{"formula": "gamma-elemental boron", "case": "H interstitial defect (H_i), at the chemical potential limit most favorable to the defect", "xc": "r²SCAN with HSE06 band edges", "formation energy with Fermi level in mid gap [eV]": 1.82}
{"formula": "In0.1875Ga0.8125As0.6875Sb0.3125/In0.0625Al0.5625Ga0.375As0.4375Sb0.5625 heterojunction grown on InP(001)", "xc": "HSE06 + spin-orbit coupling", "electron barrier from the first layer into the second [eV]": 0.766, "hole barrier from the first layer into the second [eV]": 0.0597, "calculated first layer's gap [eV]": 0.569, "calculated second layer's gap [eV]": 1.40}
{"formula": "Mn5Rh6Ge", "sg": "Immm", "xc": "DFT (r2SCAN)", "largest spin moment within a sphere [μB]": 3.95}
{"formula": "SrPtZn3Ge", "sg": "P-6m2", "xc": "G0W0 from r²SCAN", "lifetime of electrons at 2 eV by G0W0 [fs]": 6.67, "inelastic mean free path of electrons at 2 eV by G0W0 [nm]": 4.1, "inelastic mean free path of electrons at 5 eV by G0W0 [nm]": 1.5, "lifetime of holes at 2 eV by G0W0 [fs]": 7.0, "inelastic mean free path of holes at 2 eV by G0W0 [nm]": 3.5}
{"formula": "triclinic CrIn2O6Zn", "sg": "P1, triclinic", "xc": "r²SCAN+U", "other spins edge below the valence band top [eV]": 0.45, "other spins edge above the conduction band bottom [eV]": 1.60}
{"formula": "YPd2Au8", "sg": "C2/m", "xc": "PET-OMAD-S (machine-learned potential)", "formation energy [eV per atom]": -0.3}
{"formula": "TiVGaC", "sg": "P63/mmc, hexagonal", "case": "chemically disordered alloy", "xc": "DFT (r2SCAN)", "mixing energy [meV/atom]": -0.6, "interaction parameter [eV per shared site]": -0.005, "density [g/cm³]": 5.95, "volume above Vegard's law [%]": -0.6}
{"formula": "alpha-quartz silicon(IV) oxide", "sg": "P3221, trigonal", "case": "F at the O position paired with F at the O position (F_O–F_O)", "xc": "DFT (r2SCAN)", "lowest energy found relative to the nearest pair (charge +2, 3.56 Å apart) [eV]": 0.04, "lowest energy found relative to the nearest pair (charge +2, 3.58 Å apart) [eV]": 0.06}